Calculated properties

| Formula | Space group | System | Theory | Result |
|---|---|---|---|---|
| SrMg3Ir2 | P6/mmm, no. 191 | - | DFT-r2SCAN | ε_2 at 3 eV excluding the intraband (Drude) term 9.6; ε_2 at 5 eV excluding the intraband (Drude) term 3.9 |
| Ca2ZnSbP | P21/m | - | r2SCAN+rVV10 | bulk modulus K 41 GPa |
| Ni0.75Fe0.25MoO4 | P2/c | random alloy | DFT-HSE06 | calculated band gap 1.47 eV |
| purple plague (AuAl2) | Fm-3m | - | PET-OMat-S (machine-learned potential) | lowest zone-centre optic mode frequency (negative when imaginary) 202.9 cm⁻¹ |
| BaMgZrSe4 | P4/nbm, no. 125 | - | DFT-HSE06 | calculated band gap 3.35 eV |
| molybdenite (molybdenum(IV) sulfide) | P6_3/mmc, no. 194 | carbon-carbon pair (CS–CS) | DFT-HSE06 | total magnetisation (charge state 0) 0 μ_B; total magnetisation (charge state -1) 1 μ_B; total magnetisation (charge state -2) 0 μ_B |
| BaMg2Ge | P4/nmm, no. 129 | - | DFT-r2SCAN | E_f -0.39 eV per atom |
| Ta35MoN18(11-1) surface | Cm, no. 8 | - | DFT-r2SCAN | specific surface energy 2.96 J m⁻² |
| HgCdS2 | Pna2_1, no. 33 | - | DFT-HSE06 | calculated direct band gap 1.32 eV; calculated band gap with SOC 1.31 eV; calculated lowest direct energy gap with spin–orbit effects 1.31 eV |
| Tl2BaSnTe4 | P-42_1c, no. 114 | temperature: 300 | r2SCAN+rVV10 | LTC in the direction of easiest heat flow at 300 K from the phonon Boltzmann equation at the r2SCAN level 0.29 W/m-K; κ_L (avg., isotopically pure, 300 K, r2SCAN-BTE) 0.28 W/m-K; fractional four-phonon contribution to the inverse lifetime of heat-carrying phonons at 300 K from Boltzmann transport theory at the r2SCAN level 15.0 %; phonon mean free path at which the normalized cumulative κ_L reaches 0.5 (BTE with r2SCAN, T = 300 K) 2.8 nm; lattice contribution to the thermal conductivity along a at 300 K (Boltzmann transport, r2SCAN functional) 0.29 W/m-K; phonon thermal conductivity along b at 300 K from r²SCAN Boltzmann transport calculations 0.29 W/m-K |
| Na2SnSiO4(CO3) | P2_1/m, no. 11 | - | DFT-r2SCAN | effective mass of electrons along the crystallographic b axis 0.49 mₑ; electron eff. mass (6° off the (100) normal) 0.58 mₑ; effective electron mass at 6° to the c direction 0.85 mₑ |
| CdCu2O3 | Pmmn, no. 59 | - | DFT-r2SCAN | cell volume per atom 11.8 Å^3/atom |
| TiIrGe | F-43m, no. 216 | - | PET-MAD-S 1.6 (machine-learned potential) | lowest zone-centre optic mode frequency (negative when imaginary) 151.9 cm⁻¹ |
| NbRh | P2/m, no. 10 | - | DFT-r2SCAN | shear modulus μ 49.1 GPa; Young's modulus (Y) 138 GPa; transverse contraction ratio 0.40; theoretical density 10.4 g/cm3; bulk modulus −V(∂P/∂V) 229 GPa; A^U 3.5 |
| Mn2NiSi | F-43m, no. 216 | - | DFT-r2SCAN | average Bader volume per Mn atom 10.8 Å^3; average Bader volume per Ni atom 12.1 Å^3; average Bader volume per Si atom 14.3 Å^3 |
| Hf3S2SeTe3 | Cm, no. 8 | two-dimensional (2D) nanosheet, 1 ML | r2SCAN+D3(BJ) | VBM depth below vacuum 4.87 eV |